At the HSE level, KNaGeO3 (Pna2_1, no. 33) shows a calculated direct gap E_g^dir of 5.01 eV and a calculated fundamental gap including spin–orbit effects of 5.01 eV.
At the HSE level, CaGeF6 (R-3) shows a calculated direct gap E_g^dir of 9.03 eV.
According to HSE, NaCrGe2Cl8 (P-1) has a calculated direct gap E_g^dir of 2.99 eV.
At the HSE level, zinc fluoborate (C2/c, no. 15) shows a calculated direct gap E_g^dir of 8.88 eV and a calculated fundamental gap including spin–orbit effects of 8.87 eV.